[r2SCAN+rVV10] C5H6N4O3 [P2_1/c]: occupation n_2p per C atom = 2.2, occupied C 2p band centre relative to the VBM = -6.54 eV, occupation n_1s per H atom = 0.6, occupied H 1s band centre relative to the VBM = -6.98 eV, occupation n_2p per O atom = 4.5, occupied O 2p band centre relative to the VBM = -4.12 eV
[DFT-r2SCAN] Ir2TiHfLa [I-4m2]: theoretical bandgap energy = 0.0 eV
[r2SCAN+D3(BJ)] ordered AuIn0.5Al1.5 [P-4m2], In-site Ge (Ge(In)), on 1 of 4 sublattice sites (remark: doubtful: it includes the strain energy of another functional's geometry): energy of substitution = 0.5 eV
[DFT-r2SCAN] ordered In0.5Al0.5F2 [C2/c]: average Bader volume of In = 24.7 Å³, average Bader volume of Al = 3.0 Å³, average Bader volume of F = 13.2 Å³